Computed values

PET-MAD-S 1.6 (machine-learned potential) run on Al4CO4 (space group Cmc21), -1% [010] uniaxial strain finished: energy relative to the unstrained cell = 0.488 meV/atom, uniaxial stress, positive in tension = -1.249 GPa